Computed values

Ti3Cu2In3 (P-62m, hexagonal); r2SCAN meta-GGA (remark: doubtful); unit-cell volume: 138.0 Å³; number of atoms in the cell: 8
Ga3O4F (P-3, trigonal); r²SCAN+rVV10; unit-cell volume (48 atoms): 480.0 Å³; volume per atom: 10.00 Å³
Sc2PtPd (Fm-3m); r2SCAN meta-GGA; unit-cell volume: 284.0 Å³; number of atoms in the cell: 16
Zr5Ge3 (P6_3/mcm, hexagonal); B3LYP; unit-cell volume (Z = 2): 324.5 Å³; volume per atom: 20.28 Å³
V2NiGe (P4/mmm, tetragonal); r2SCAN meta-GGA; unit-cell volume: 51.12 Å³; number of atoms in the cell: 4
NaInS2 (Pna2_1, orthorhombic); r2SCAN meta-GGA; unit-cell volume: 429.9 Å³; number of formula units Z: 4
GaAl(BO3)2 (R-3, rhombohedral); r²SCAN+rVV10; unit-cell volume (hexagonal axes): 245.4 Å³; number of formula units Z: 3; volume per atom: 8.180 Å³
Zr2CSb (P6_3/mmc, hexagonal); DFT-LDA; unit-cell volume: 137.4 Å³; number of formula units Z: 2; volume per atom: 17.17 Å³
SrCaP4O8 (Cm); MACE-MPA-0+D3(BJ) (machine-learned potential); unit-cell volume (28 atoms): 450.2 Å³; volume per atom: 16.08 Å³
Ti2NbRu (P4/mmm, tetragonal); r2SCAN meta-GGA; unit-cell volume (Z = 1): 63.80 Å³
Ag2CuNiAu4Sn4 (C2/m); DFT (PBE); unit-cell volume: 474.9 Å³; number of atoms in the cell: 24; volume per atom: 19.79 Å³
NaCu3S3 (R-3, rhombohedral); r2SCAN meta-GGA; unit-cell volume (hexagonal axes): 756.0 Å³; number of atoms in the cell: 42
Al2Se3 (P3_1, trigonal); HSEsol; unit-cell volume: 364.6 Å³; number of formula units Z: 3; volume per atom: 24.31 Å³
fcc Cu; EAM (force field); unit-cell volume (4 atoms): 47.24 Å³
La2GeCl2 (P-3m1); DFT (PBE); unit-cell volume: 164.4 Å³; number of atoms in the cell: 5
MoIr5Pt3 (P4_2/mcm, tetragonal); r2SCAN meta-GGA; unit-cell volume (Z = 4): 527.8 Å³
K2NaBiF6 (P4/mmm, tetragonal); DFT (PBEsol); unit-cell volume (Z = 1): 187.2 Å³; volume per atom: 18.72 Å³
HfTiZr2O8 (P-1, triclinic); MACE-MPA-0 (machine-learned potential); unit-cell volume (12 atoms): 149.9 Å³
WRh4 (I4/m, tetragonal); rMS-RPBEl; unit-cell volume: 140.5 Å³; number of formula units Z: 2
AgAuGeO2 (C2/c, monoclinic); SevenNet-0 (machine-learned potential) (remark: doubtful: it relaxed to a cell whose proportions differ from the given one's by over 8%); unit-cell volume (20 atoms): 331.1 Å³
MgTa11Si8 (P4/m, tetragonal); DFT (PBE); unit-cell volume: 317.9 Å³; number of formula units Z: 1
BaTaO3 (Pm-3m); DFT (PBEsol); unit-cell volume (5 atoms): 68.07 Å³
Cs3K3Bi2 (P3m1, trigonal); DFT (PBEsol); unit-cell volume: 393.8 Å³; number of formula units Z: 1; volume per atom: 49.23 Å³
Ni5AlP (P4/mmm, tetragonal); r2SCAN meta-GGA; unit-cell volume (7 atoms): 79.17 Å³
Cs2SiP2 (Ibam, orthorhombic); DFT (PBEsol); unit-cell volume: 642.4 Å³; number of formula units Z: 4
AuAlGeSe4 (I-4, tetragonal); HSEsol; unit-cell volume: 335.0 Å³; number of atoms in the cell: 14
hexagonal diamond Sn (P6_3/mmc, hexagonal); r2SCAN meta-GGA; unit-cell volume: 141.5 Å³; number of atoms in the cell: 4
BiAl2SbO6 (P6_3, hexagonal); r²SCAN+rVV10; unit-cell volume (Z = 2): 280.0 Å³
Rb4BiBr3 (P3_121, trigonal); r²SCAN+rVV10; unit-cell volume: 879.6 Å³; number of atoms in the cell: 24
RhCoAl2 (Fm-3m, cubic); SCAN+rVV10; unit-cell volume (Z = 4): 192.9 Å³
ZnHfO3 (R-3c, rhombohedral); MACE-MPA-0 (machine-learned potential); unit-cell volume (hexagonal axes, Z = 6): 361.9 Å³
MgRh2Sb (Fm-3m); r2SCAN meta-GGA; unit-cell volume (Z = 4): 251.2 Å³